First-principles data

Q: What does HISS give for monoclinic Al2As5Ga4P (Cm) (remark: doubtful: it includes the strain energy of another functional's geometry)?
A: The mixing energy relative to Ga2AlP3 and Ga2AlAs3 in the Cmc21 structure is 7.256 meV/atom.